Computed values

1. ReSTe (No. 216): DFT-PBEsol volume of the unit cell 1009 Å³, number of atoms in the cell 48
2. ordered InP$_{0.2}$As$_{0.8}$ (No. 139): DFT-PBEsol conventional cell volume 442.6 Å³, number of atoms in the cell 20
3. ordered Mg$_{0.75}$Zn$_{0.25}$O (No. 221): MACE-MPA-0 (machine-learned potential) cell volume 78.30 Å³, number of atoms in the cell 8
4. TlRbBi$_{2}$S$_{4}$ (No. 5): PET-OMAD-S (machine-learned potential) cell volume V 474.9 Å³, number of atoms in the cell 16
5. WMoS$_{4}$ (No. 187): LDA+SOC volume of the conventional unit cell 102.4 Å³, number of formula units Z 1, volume per atom 17.07 Å³
6. Y$_{2}$CuSi (No. 38): DFT-r2SCAN volume of the unit cell (8 atoms) 177.6 Å³, volume per atom 22.20 Å³
7. Cs2RbTlCl4 (I4/mmm): r2SCAN0 unit cell volume 621.1 Å³, number of atoms in the cell 16
8. Ti2VPt (Ama2): DFT-r2SCAN unit cell volume (16 atoms) 240.7 Å³, volume per atom 15.04 Å³
9. cinnabar CdTe (P3121): MACE-MPA-0 (machine-learned potential) unit-cell volume 193.1 Å³, number of formula units Z 3
10. ZrSi5N8 (Pm): PET-OMAD-S (machine-learned potential) cell volume 160.8 Å³, number of atoms in the cell 14, volume per atom 11.49 Å³
11. Mn$_{2}$CoNi$_{3}$ (No. 65): SevenNet-l3i5 (machine-learned potential) cell volume 136.7 Å³, number of atoms in the cell 12
12. BaCa$_{2}$F$_{6}$ (No. 12): DFT-r2SCAN unit cell volume (Z = 2) 346.3 Å³
13. V4Co3Pd3 (Pm): PET-OMat-S (machine-learned potential) unit-cell volume 130.5 Å³, number of atoms in the cell 10, volume per atom 13.05 Å³
14. Li$_{2}$ZrCoCu$_{2}$Al$_{3}$ (No. 38): SG4 unit cell volume 258.5 Å³, number of formula units Z 2, volume per atom 14.36 Å³
15. Cu$_{4}$Ga$_{3}$Ge (No. 146): DFT-r2SCAN conventional cell volume (hexagonal axes, 24 atoms) 334.6 Å³
16. SnSi3 (R3): GFN1-xTB (tight binding) cell volume (hexagonal axes, 36 atoms) 861.3 Å³
17. FePt2Cu (P4/mmm): DFT-HSE06 unit cell volume 55.58 Å³, number of atoms in the cell 4
18. Ti$_{2}$Zn$_{3}$Sn (No. 6): DFT-r2SCAN volume of the unit cell 195.4 Å³, number of atoms in the cell 12
19. ordered Mg$_{0.8}$Zn$_{0.2}$Te (No. 166): vdW-DF-C09 unit cell volume (hexagonal axes, 30 atoms) 772.2 Å³
20. CsHS (No. 107): DFT-PBEsol unit cell volume (Z = 2) 192.5 Å³, volume per atom 32.08 Å³
21. cubic ZnS: r2SCAN+D3(BJ)-ATM unit cell volume 154.8 Å³, number of atoms in the cell 8
22. TiVCo$_{2}$Si$_{2}$ (No. 26): DFT-PBE volume of the unit cell (Z = 2) 150.2 Å³, volume per atom 12.52 Å³
23. InAgO (No. 123): DFT-PBEsol volume of the conventional unit cell (3 atoms) 50.99 Å³, volume per atom 17.00 Å³
24. Ba$_{2}$Sb (No. 225): TM volume of the conventional unit cell 545.5 Å³, number of atoms in the cell 12
25. SrCaMg8Ge6 (I4/mmm): WC cell volume V (32 atoms) 717.0 Å³
26. Mg4ZrTiO8 (P-1): MACE-MPA-0 (machine-learned potential) cell volume 178.9 Å³, number of atoms in the cell 14, volume per atom 12.78 Å³
27. FeCu$_{2}$Co$_{2}$Pt$_{4}$ (No. 8): DFT-r2SCAN unit cell volume (18 atoms) 241.2 Å³, volume per atom 13.40 Å³
28. Mg$_{6}$PtAg (No. 139): HISS+SOC volume of the unit cell 310.4 Å³, number of atoms in the cell 16
29. ULa2O6 (P-3m1): DFT-HSE06 unit cell volume 129.0 Å³, number of formula units Z 1
30. BaFe$_{2}$O$_{4}$ (No. 40): DFT-PBE volume of the unit cell (Z = 4) 455.3 Å³
31. FePd$_{2}$Pt$_{6}$ (No. 136): DFT-r2SCAN unit cell volume (Z = 2) 268.0 Å³
32. zinc-blende SnGe: MACE-MPA-0 (machine-learned potential) volume of the conventional unit cell 227.8 Å³, number of formula units Z 4